## Ba$_{3}$Al$_{2}$O$_{6}$ [No. 139]
DFT-r2SCAN results
unit cell volume: 325.4 Å³
number of formula units Z: 2

## MgHg$_{2}$S$_{2}$Se [No. 156]
DFT-PBE results
unit cell volume (6 atoms): 161.4 Å³

## ordered Cd$_{0.5}$Zn$_{0.5}$F$_{2}$ [No. 88]
DFT-r2SCAN results
unit cell volume: 296.9 Å³
number of atoms in the cell: 24

## ordered ZrIn$_{0.25}$Ga$_{2.75}$ [No. 139]
DFT-r2SCAN results
unit cell volume: 562.2 Å³
number of atoms in the cell: 32

## V$_{5}$S$_{4}$ [No. 87]
r²SCAN+D3(BJ)-ATM results
unit cell volume: 249.1 Å³
number of atoms in the cell: 18

## Mg$_{2}$BiN [No. 166]
DFT (LDA) results
unit cell volume (hexagonal axes, Z = 3): 205.5 Å³
volume per atom: 17.12 Å³

## SrMn$_{3}$O$_{4}$ [No. 8]
r²SCAN+U results
unit cell volume: 440.0 Å³
number of formula units Z: 4

## HfVW [P3m1]
DFT-PBE results
unit cell volume: 209.0 Å³
number of formula units Z: 4

## CoPdSi$_{2}$ [No. 4]
DFT-PBE results
unit cell volume: 100.6 Å³
number of formula units Z: 2
volume per atom: 12.58 Å³

## HfRuPtAl [No. 119]
DFT-r2SCAN results
unit cell volume (8 atoms): 125.4 Å³

## Cr12Ir3Rh [Fm-3]
SevenNet-l3i5 (machine-learned potential) results
unit cell volume (Z = 4): 802.5 Å³
volume per atom: 12.54 Å³

## SnSi$_{4}$Ge$_{3}$C$_{2}$ [No. 44]
DFT-r2SCAN results
unit cell volume: 345.9 Å³
number of formula units Z: 2
volume per atom: 17.30 Å³

## SrTiO$_{3}$ [No. 38]
DFT-PBE results
unit cell volume: 123.3 Å³
number of atoms in the cell: 10

## YSc2I4Br2 [P-3m1]
r²SCAN+rVV10 results
unit cell volume (9 atoms): 284.5 Å³

## MgZn$_{3}$STe$_{3}$ [No. 160]
PET-MAD-S 1.6 (machine-learned potential) results
unit cell volume (hexagonal axes): 651.6 Å³
number of formula units Z: 3

## Pt2Au [I4/mmm]
EAM (force field) results
unit cell volume: 98.14 Å³
number of atoms in the cell: 6

## Ni$_{3}$TeO$_{6}$ [No. 146]
r²SCAN+U results
unit cell volume (hexagonal axes): 312.9 Å³
number of formula units Z: 3

## HfNb$_{3}$Si$_{8}$ [No. 21]
DFT-PBE results
unit cell volume (Z = 2): 361.9 Å³

## Mg5In [Amm2]
SevenNet-0 (machine-learned potential) results
unit cell volume: 278.3 Å³
number of atoms in the cell: 12

## Nb3BeGa [Pmc21]
DFT-r2SCAN results
unit cell volume: 155.3 Å³
number of formula units Z: 2

## Zn$_{4}$GaAlAs$_{2}$Se$_{4}$ [No. 3]
DFT-r2SCAN results
unit cell volume: 274.2 Å³
number of formula units Z: 1
volume per atom: 22.85 Å³

## TiRhAs [F-43m]
vdW-DF3-opt2 results
unit cell volume (Z = 4): 201.9 Å³
volume per atom: 16.82 Å³

## Sn$_{3}$SiO$_{5}$ [No. 5]
r²SCAN+rVV10 results
unit cell volume (Z = 12): 1688 Å³

## beta-MnB
DFT-PBEsol results
unit cell volume: 64.62 Å³
number of atoms in the cell: 8